DFT results

At the DFT (LDA) level, SrGa3Al4 in #123 shows a heat of formation of -0.2 eV atom⁻¹.
According to DFT-HSE06, beta-Ga2O3 has a heat of formation of -2.0 eV atom⁻¹. Experimentally, Ga2O3 (C2/m) has a formation enthalpy of -259.9 kcal/mol (298 K).
According to DFT-r2SCAN, TiSbTe in Immm has a heat of formation of -0.6 eV atom⁻¹.
According to PBEsol+D3(BJ), HgPbZnCdS4 in #8 (remark: doubtful: it includes the strain energy of another functional's geometry) has a heat of formation of -0.5 eV atom⁻¹.
According to r2SCAN+rVV10, Ba3AgIn in Cmcm has a heat of formation of -0.3 eV atom⁻¹.
At the DFT-r2SCAN level, Na2YScS4 in #10 shows a heat of formation of -2.1 eV atom⁻¹.
According to DFT-r2SCAN, ScPdIn in #189 has a heat of formation of -0.8 eV atom⁻¹.
At the SevenNet-l3i5 (machine-learned potential) level, Ca8Li6AlCd in Cmmm shows a heat of formation of -0.1 eV atom⁻¹.
At the DFT-r2SCAN level, LiMnIn4S8 in Cm shows a heat of formation of -0.9 eV atom⁻¹.
According to vdW-DF2, MnPdO4 in #12 (remark: doubtful: it includes the strain energy of another functional's geometry) has a heat of formation of -1.2 eV atom⁻¹.
According to SevenNet-0 (machine-learned potential), NiV2Si2 in P4/mbm has a heat of formation of -0.6 eV atom⁻¹.
At the DFT-PBEsol level, RuAl2 in #62 shows a heat of formation of -0.6 eV atom⁻¹.
According to vdW-DF3-opt2, WZrGe2 in #187 has a heat of formation of -0.1 eV atom⁻¹.
According to DFT-r2SCAN, TiRh2Pt5 in #55 has a heat of formation of -0.5 eV atom⁻¹.
According to DFT-r2SCAN, Fe2Ni4SeS3 in Cm has a heat of formation of -0.2 eV atom⁻¹.
According to DFT (LDA), ReMoP2 in #194 has a heat of formation of -0.5 eV atom⁻¹.
According to DFT-r2SCAN, LaYNi4Ga2 in #187 has a heat of formation of -0.5 eV atom⁻¹.
According to r2SCAN+rVV10, Rb3AcU2Se6 in #12 has a heat of formation of -1.8 eV atom⁻¹.
At the r2SCAN+rVV10 level, SrMnZnP in #129 shows a heat of formation of -0.6 eV atom⁻¹.
According to DFT-r2SCAN, Sc4PdCu2In in #166 has a heat of formation of -0.5 eV atom⁻¹.
At the DFT-r2SCAN level, Ni3As2 in #72 shows a heat of formation of -0.3 eV atom⁻¹.
According to DFT-r2SCAN, Sn2GeSi7 in R3m has a heat of formation of 0.1 eV atom⁻¹.
At the DFT-r2SCAN level, Zr2GeN4 in Pbam shows a heat of formation of -1.1 eV atom⁻¹.
At the r2SCAN+rVV10 level, Ta2Mo2O11 in #166 shows a heat of formation of -2.6 eV atom⁻¹.